We ran r²SCAN+rVV10 on KGe$_{2}$Cl$_{5}$ (I4/mcm) and found that its CBM effective mass is 0.47 mₑ.
We ran r²SCAN+rVV10 on K3UV2Se6 (C2/m) and found that its CBM effective mass is 5.50 mₑ.